Calculated properties

r2SCAN+rVV10 run on Tl₂NpI₂Cl₄ in C2/m, No. 12 finished: volume = 34 Å³/atom